{"compound": "Y3AsSb2", "space_group": "Fmmm", "method": "PBEsol", "density of states within about 0.4 eV of the Fermi energy [states/eV per atom]": 0.137, "modulus of rigidity (Hill average) [GPa]": 41.94, "Young's modulus (Voigt–Reuss–Hill average) [GPa]": 104.9, "Voigt-Reuss-Hill Poisson ratio ν_VRH": 0.251, "polycrystalline P-wave velocity [km s⁻¹]": 4.585, "vt (polycrystal) [km s⁻¹]": 2.644}
{"compound": "Ta2TiNb12 intermetallic", "space_group": "I4/m", "system": "-2.25% uniaxial strain along [001]", "method": "HSE06", "density of states within about 0.4 eV of the Fermi energy [states/eV per atom]": 1.171, "elastic strain energy [meV/atom]": 3.705, "stress along the uniaxial loading direction (positive for tension) [GPa]": -3.097}
{"compound": "palladium copper boride (Pd5Cu5B2)", "space_group": "F-43m", "method": "PBEsol", "density of states within about 0.4 eV of the Fermi energy [states/eV per atom]": 0.318}
{"compound": "UB2C", "space_group": "R-3m", "system": "P on the C site, 1 in 6", "method": "PBEsol", "density of states within about 0.4 eV of the Fermi energy [states/eV per atom]": 1.006, "DOS spin polarization near EF [%]": 29.25, "total magnetic moment per cell [Bohr magnetons]": 8.115, "largest single-site spin moment (m_max) [Bohr magnetons]": 1.192}
{"compound": "Ru4Ni2AlGa5", "space_group": "I4mm", "method": "vdW-DF", "density of states within about 0.4 eV of the Fermi energy [states/eV per atom]": 0.563}
{"compound": "RhPt2CuAl8", "space_group": "P422", "system": "Pd substituting for Pt (next to 8 Al and 2 Cu), 1 in 4", "method": "r²SCAN", "density of states within about 0.4 eV of the Fermi energy [states/eV per atom]": 0.390}
{"compound": "Co3Ni4Al7", "space_group": "Pm", "system": "neutral C interstitial, 28-atom cell", "method": "r2SCAN+rVV10", "density of states within about 0.4 eV of the Fermi energy [states/eV per atom]": 0.457}
{"compound": "Nb4N5", "space_group": "I4/m", "system": "Hf substituting for Nb, 6.25% Hf", "method": "r²SCAN", "density of states within about 0.4 eV of the Fermi energy [states/eV per atom]": 0.207}
{"compound": "HfScRu", "space_group": "Pmmm", "system": "-0.75% uniaxial strain along [010]", "method": "r²SCAN", "density of states within about 0.4 eV of the Fermi energy [states/eV per atom]": 0.756, "elastic strain energy [meV/atom]": 0.516, "stress along the uniaxial loading direction (positive for tension) [GPa]": -1.081}
{"compound": "zirconium cobalt arsenide (Zr6CoAs2)", "space_group": "P31m", "system": "neutral Zr vacancy (13-fold site), 27-atom cell", "method": "r²SCAN", "density of states within about 0.4 eV of the Fermi energy [states/eV per atom]": 0.855}
{"compound": "CaLa27Zr4 intermetallic", "space_group": "Pm-3m", "method": "HSE06", "density of states within about 0.4 eV of the Fermi energy [states/eV per atom]": 1.227}
{"compound": "BaBiPS4", "space_group": "C2/m", "method": "optB86b-vdW", "density of states within about 0.4 eV of the Fermi energy [states/eV per atom]": 0.324}
{"compound": "TiMnFe2Ir2Al2", "space_group": "I-4", "method": "r²SCAN", "remark": "doubtful: the cells may be in different spin or electronic states, so their differences needn't come from the stated change", "density of states within about 0.4 eV of the Fermi energy [states/eV per atom]": 0.568, "DOS spin polarization near EF [%]": -17.15}
{"compound": "SrCaZn4Bi4", "space_group": "C2/m", "method": "r²SCAN", "density of states within about 0.4 eV of the Fermi energy [states/eV per atom]": 0.066, "highest Gamma-point phonon wavenumber of the calculated cell [cm^-1]": 163.4, "ΔE_mix vs. P-3m1 CaZn2Bi2 and P-3m1 SrZn2Bi2 [meV/atom]": 3.271}
{"compound": "NbMo5CN5", "space_group": "Pm", "method": "HSE06", "density of states within about 0.4 eV of the Fermi energy [states/eV per atom]": 0.347}
{"compound": "iron nickel nitride (Fe3NiN)", "space_group": "Pm-3m", "system": "Cu on the Ni site, 1 in 8", "method": "PBEsol", "density of states within about 0.4 eV of the Fermi energy [states/eV per atom]": 1.152, "DOS spin polarization near EF [%]": -36.23, "total magnetic moment per cell [Bohr magnetons]": 51.63, "largest single-site spin moment (m_max) [Bohr magnetons]": 1.860}